First-principles data

Crystal & Symmetry & Case & Functional & Remark & Result \\
\hline
Zr3BN & #148 & fixed Zr3CN cell & HISS & - & density of states within about 0.2 eV of the Fermi energy 0.480 states/eV per atom \\
dimagnesium tricarbide & #12 & - & HSEsol & - & median optical transition energy 5.075 eV \\
LuAuF6 & #148 & - & PBEsol & - & crystallographic density D_x 5.658 g/cc; mean NN distance 2.108 Å; average distance from the Lu site to its 6 nearest neighbors 2.108 Å \\
Mg3CdO4 & Pmmm & - & r2SCAN & - & energy above the hull (EAH) 83 meV per atom; cohesive energy 4.66 eV atom⁻¹; crystallographic density D_x 4.98 g/cc \\
NbNi6Al & #187 & - & r2SCAN & - & real part of the dielectric function at 633 nm -0.60; imaginary part of the relative permittivity at 633 nm 39 \\
Ag3Sn & Imm2 & - & PBEsol + spin-orbit coupling & - & phonon energy at which the cumulative resistivity at 77 K reaches 50% of its total 8.5 meV \\
delta-tripotassium hexafluoroaluminate & - & - & r²SCAN + spin-orbit coupling & - & Δ_SO 0.032 eV; SOC-induced valence-band spin splitting 0.00 meV; linear-in-k valence-band spin-splitting parameter 0.00 eV Å; conduction-band spin splitting Δ_c 0.00 meV; conduction band spin splitting parameter α_c 0.00 eV Å \\
La2FeNiO6 & #148 & - & r2SCAN & doubtful & elastic stiffness coefficient c44 68.80 GPa; Poisson's ratio (Voigt–Reuss–Hill average) 0.331; longitudinal wave velocity of the polycrystalline aggregate 6.271 km s⁻¹; v_t (polycrystal) 3.154 km s⁻¹; Debye temperature from elastic constants 464.4 K \\
C8H20Br4N2Pb & #14 & - & r²SCAN+rVV10 & - & n(Pb 6p) per atom summed over filled states 1.2; barycentre of the filled part of the Pb 6p band referenced to the valence band edge E_v -2.81 eV; n(C 2p) per atom summed over filled states 3.0; barycentre of the filled part of the C 2p band referenced to the valence band edge E_v -4.98 eV; n(Br 4p) per atom summed over filled states 5.5; barycentre of the filled part of the Br 4p band referenced to the valence band edge E_v -1.73 eV \\
GaN(10-10) with an Ir2Si overlayer & - & - & r²SCAN with HSE06 band edges & this method failed its lab check & n-type SBH 0.89 eV; p-type SBH 2.26 eV \\
C8HCsN4O2 & #2 & positive charge carriers (holes) & HSE06 + spin-orbit coupling & - & peak τ-scaled power factor σS²/τ at 300 K 10 ×10¹⁰ W/(m K² s); peak τ-scaled power factor σS²/τ at 600 K 17 ×10¹⁰ W/(m K² s); peak τ-scaled power factor σS²/τ at 900 K 19 ×10¹⁰ W/(m K² s) \\
Hf3Mn2Cu & P4/mmm & - & r2SCAN & - & total magnetic moment per atom 0.8 μ_B/atom \\
EuAg5 & #216 & - & HSE06 & - & lowest q = 0 optical phonon frequency ν_opt (minus sign if imaginary) 49.29 1/cm \\
La3RuSn2 & #62 & - & r2SCAN & - & Fermi-level DOS projected onto La 5d orbitals (per eV per La atom) 0.55; Fermi-level DOS projected onto La 4f orbitals (per eV per La atom) 0.074; Fermi-level DOS projected onto Ru 4d orbitals (per eV per Ru atom) 0.88; Fermi-level DOS projected onto Sn 5s orbitals (per eV per Sn atom) 0.014; Fermi-level DOS projected onto Sn 5p orbitals (per eV per Sn atom) 0.53 \\
Gd2B3C2 & #65 & uniaxial strain ε = +1.5% along [001] & PBEsol & - & cell volume per atom 12 A^3/atom \\
Be2SnGeAs4 & #82 & electrons in the conduction band & HSE06 + spin-orbit coupling & - & S at carrier concentration 1e+18 cm⁻³ and T = 600 K -569 μV K⁻¹; S at carrier concentration 1e+19 cm⁻³ and T = 600 K -373 μV K⁻¹; S at carrier concentration 1e+20 cm⁻³ and T = 600 K -196 μV K⁻¹; S at carrier concentration 1e+21 cm⁻³ and T = 600 K -87 μV K⁻¹ \\
InGaAlTe3 & #8 & +0.8% (001) biaxial strain & PET-MAD-S 1.6+D3(BJ) (machine-learned potential) & - & energy relative to the unstrained structure 0.749 meV per atom; mean biaxial stress (tension positive) 0.463 GPa \\
L21 MnRh2Ti & - & - & optB86b-vdW & - & total magnetic moment per atom 1.2 μ_B/atom \\
C2H6ClCuN7 & #14 & neutral v(Cl), in the chlorine-rich limit & r²SCAN+rVV10 & - & unrelaxed formation energy E_f 2.96 eV; net moment change 1 Bohr magnetons \\
Ba3CaIr2O9 & #164 & - & r2SCAN & - & bulk elastic modulus 142 GPa \\
CaYAg2Ge2 & P-3m1 & - & LDA & - & density of states within about 0.2 eV of the Fermi energy 0.435 states/eV per atom \\
In3AlAsSb3 & R3m & - & MACE-MPA-0 (machine-learned potential) & - & elastic stiffness coefficient c44 16.71 GPa; Poisson's ratio (Voigt–Reuss–Hill average) 0.311; Vickers hardness (empirical model) 2.904 GPa; longitudinal wave velocity of the polycrystalline aggregate 3.704 km s⁻¹; v_t (polycrystal) 1.938 km s⁻¹; Debye temperature from elastic constants 201.4 K \\
W3MoSe4Te4 & Pm & +3% biaxial strain in the (001) plane & LDA+SOC & - & density of states within about 0.4 eV of the Fermi energy 0.348 states/eV per atom \\
CdMn2(P2O7)2 & #2 & - & r²SCAN+U & - & spacing between the uppermost valence band and the next one of like spin 0.07 eV \\
CdMn2Br6 & P-31m & - & r²SCAN+U+rVV10 & - & pressure derivative of the band gap -0.3 meV/GPa; calculated hydrostatic deformation potential of the gap (dE_g/dlnV) 0.01 eV; calculated slope of the minimum direct gap vs. ln(V/V_0) 0.01 eV; normalized volume derivative of the magnetic moment, (V/M)(dM/dV) 0.02; bulk modulus 19.3 GPa \\
Ca2Ir3O8 & #166 & - & r2SCAN & - & optical absorption per unit volume of a small spherical particle in water between 400 and 700 nm 1.7 μm²/μm³; optical absorption per unit volume of a small spherical particle in water between 700 and 1350 nm 19 μm²/μm³ \\
ZnIn4P4S & R3m & at 600 K & r²SCAN+rVV10 & - & percentage ratio of third-order to harmonic forces under classical thermal sampling 25; 4ph percentage of the scattering rate of heat-carrying modes 26; percent of lattice heat conduction due to interband phonon tunneling 3 \\
Eu2Cu3Ag6In8 & #166 & - & r2SCAN & - & crystallographic density D_x 8.84 g/cc; formation energy with respect to competing phases 34 meV per atom; cohesive energy 2.98 eV atom⁻¹; total DOS at the Fermi energy 0.44 per eV per atom \\
ScTi15Ni8 & #166 & - & LDA & - & density of states within about 0.4 eV of the Fermi energy 1.464 states/eV per atom \\
Sr2CoO4 & #139 & - & r2SCAN & - & avg. spin mag. moment per Co (own + induced) 2.3 Bohr magnetons \\
CsCmS4 & #125 & - & r²SCAN+rVV10 & - & cell volume per atom 26 A^3/atom \\
BaLi4Sb2 & #166 & - & r2SCAN & - & calculated band-gap energy 0.9 eV \\